Calculated properties

Task: estimate the r2SCAN result for CmCoH6 (space group R-3m).
Answer: other spins edge below the valence band top 0.81 eV and other spins edge above the conduction band bottom 0.40 eV